First-principles data

compound & space group & method & result \\
\hline
tetragonal TmCuAs2 & P4/nmm & r²SCAN & free-carrier plasma energy without interband screening 5.41 eV; minimum principal-axis bare plasma energy ħω_p,min 1.30 eV; lowest volume plasmon energy Ep 17.46 eV; solar absorptance of an opaque sample 45 %; visible transmittance T_vis at a film thickness of 10 nm 37 %; spectral width of the indefinite-permittivity range 0.95 eV \\
triclinic KSnS3 & P-1 & RS-DDH & calculated electronic band gap 2.93 eV \\